First-principles data

Q: What does r²SCAN give for CrW5O18 [P21]?
A: The formation enthalpy is -2.18 eV atom⁻¹.

Q: What does r²SCAN give for Sillén X1 phase BaBiO2Br?
A: The formation enthalpy is -2.15 eV atom⁻¹.